Computed values

Q: What does DFT-r2SCAN give for Ga1 Pt2 Sc3 (Immm)?
A: The unit cell volume (Z = 2) is 225.5 Å³.

Task: estimate the DFT-r2SCAN result for Al4 Ga2 N5 P1 (C2).
Answer: unit cell volume (24 atoms) 240.5 Å³

Task: estimate the OFR2 result for Rh2PtInB (P4/mmm).
Answer: unit cell volume 70.66 Å³ and number of formula units Z 1

Task: estimate the PET-OMat-S (machine-learned potential) result for Co1 Mo1 (R-3m) (remark: not the ground state).
Answer: unit cell volume (hexagonal axes, 6 atoms) 79.66 Å³

Q: What does r2SCAN+rVV10 give for Al1 Br3 H8 O8 Zn3 (P-1)?
A: The unit cell volume is 272.6 Å³, the number of formula units Z is 1 and the volume per atom is 11.85 Å³.

Q: What does DFT-PBE give for Al2 Li2 S1 Se3 (Pm)?
A: The unit cell volume (8 atoms) is 184.2 Å³.

Q: What does MS1 give for Cs2BaSn2Te4 (C2/m)?
A: The unit cell volume (18 atoms) is 790.6 Å³.

Q: What does DFT-r2SCAN give for Na2Mg2C12O12·2H2O (P21/c)?
A: The unit cell volume (68 atoms) is 722.8 Å³.

Q: What does DFT (LDA) give for Pb1 Te2 Zn1 (R3m)?
A: The unit cell volume (hexagonal axes) is 393.8 Å³ and the number of atoms in the cell is 12.

Q: What does DFT-r2SCAN give for La4 Pt4 Sr1 (Pnma)?
A: The unit cell volume (Z = 4) is 955.4 Å³.

Q: What does rev-vdW-DF2 give for SnPt4S3Se7 (P3m1)?
A: The unit cell volume is 313.3 Å³, the number of formula units Z is 1 and the volume per atom is 20.88 Å³.

Q: What does DFT-PBEsol give for Mo1 Ta2 V2 W1 (P4mm)?
A: The unit cell volume is 91.83 Å³ and the number of formula units Z is 1.

Task: estimate the r2SCAN+U+rVV10 result for Cs1 Cu5 O3 (R-3m).
Answer: unit cell volume (hexagonal axes, Z = 6) 1121 Å³ and volume per atom 20.76 Å³

Q: What does PBE+D3 give for Lu1 N1 (Fm-3m)?
A: The unit cell volume (Z = 4) is 105.3 Å³ and the volume per atom is 13.16 Å³.

Q: What does DFT-PBE give for Ca1 F2 Na2 O1 (P4/mmm)?
A: The unit cell volume (Z = 1) is 101.9 Å³.

Task: estimate the DFT-PBE result for A-type Lu2O3 (P-3m1).
Answer: unit cell volume 63.41 Å³ and number of atoms in the cell 5